DFT results

According to PBE0, δ-Er2S3 in P21/m has a conventional cell volume (Z = 6) of 692.4 Å³.